Computed values

formula	space group	theory	result
orthorhombic Hg4SeTe3	Pmm2, no. 25	Stillinger-Weber (force field)	volume of the conventional unit cell 257.8 Å³; number of formula units Z 1
CsNO3	Pmmn	DFT-PBEsol	volume of the conventional unit cell (Z = 2) 173.1 Å³
Hf2NbTi5Si8	Pmm2	MACE-MPA-0 (machine-learned potential)	volume of the conventional unit cell 249.6 Å³; number of formula units Z 1; volume per atom 15.60 Å³
monoclinic rubidium thallium selenide RbTlSe3	P21/c, no. 14	DFT-r2SCAN	volume of the conventional unit cell 732.4 Å³; number of atoms in the cell 20; volume per atom 36.62 Å³
AgZn2Ga3	Fddd	DFT-r2SCAN	volume of the conventional unit cell (48 atoms) 805.9 Å³
hexagonal yttrium indium gallium oxide Y2InGa3O9	P63cm, no. 185	DFT-r2SCAN	volume of the conventional unit cell 360.6 Å³; number of formula units Z 2
orthorhombic bismuth gallium oxide BiGaO3	Pmc21, no. 26	DFT-r2SCAN	volume of the conventional unit cell 128.6 Å³; number of atoms in the cell 10; volume per atom 12.86 Å³
cubic Ru-Ni-Mg-Ga compound RuNiMgGa	F-43m, no. 216	DFT-HSE06	volume of the conventional unit cell 211.3 Å³; number of atoms in the cell 16; volume per atom 13.21 Å³
orthorhombic CaRu2SiC	Cmcm, no. 63	DFT-r2SCAN	volume of the conventional unit cell (20 atoms) 301.8 Å³
Sc3GeC	Pm-3m	DFT-r2SCAN	volume of the conventional unit cell (Z = 1) 87.15 Å³; volume per atom 17.43 Å³
trigonal SiSn	P3m1, no. 156	GFN1-xTB (tight binding)	volume of the conventional unit cell 218.6 Å³; number of formula units Z 4; volume per atom 27.33 Å³
hexagonal Hf-Co-Ni compound Hf3Co2Ni3	P-62m, no. 189	DFT-PBEsol	volume of the conventional unit cell 113.0 Å³; number of formula units Z 1; volume per atom 14.12 Å³
demicheleite-(I) (bismuth sulfide iodide)	Pnma, no. 62	PBE+D3(BJ)	volume of the conventional unit cell (Z = 4) 358.2 Å³
hexagonal lanthanum(III) oxide	-	DFT-PBEsol	volume of the conventional unit cell 79.70 Å³; number of atoms in the cell 5; volume per atom 15.94 Å³
CsCl-type cobalt monoaluminide	-	EAM (force field)	volume of the conventional unit cell 26.15 Å³; number of atoms in the cell 2
orthorhombic magnesium europium antimonide Mg3Eu2Sb4	Cmce, no. 64	PBE+U	volume of the conventional unit cell (Z = 4) 995.0 Å³; volume per atom 27.64 Å³
hexagonal Ca-Cu-Ga compound CaCu2Ga3	P6/mmm, no. 191	BEEF-vdW	volume of the conventional unit cell (6 atoms) 105.9 Å³
WCu	R-3m	EAM (force field)	volume of the conventional unit cell (hexagonal axes) 90.88 Å³; number of formula units Z 3
Sr4SnAs	Cmcm	OFR2	volume of the conventional unit cell 833.3 Å³; number of formula units Z 4
orthorhombic thallium silver sulfide TlAgS	Pnma, no. 62	DFT-HSE06	volume of the conventional unit cell 303.4 Å³; number of formula units Z 4
monoclinic silver thallium bismuth oxide Ag3Tl2BiO6	C2/m, no. 12	DFT-PBEsol	volume of the conventional unit cell (24 atoms) 402.3 Å³
tetragonal AgCuZnSiTe4	I-4, no. 82	DFT-PBEsol	volume of the conventional unit cell (Z = 2) 439.4 Å³
rock-salt germanium monoselenide	Fm-3m, no. 225	DFT-PBE	volume of the conventional unit cell (8 atoms) 186.5 Å³
PbAgOF	P4/nmm	DFT-PBE	volume of the conventional unit cell (8 atoms) 128.2 Å³; volume per atom 16.03 Å³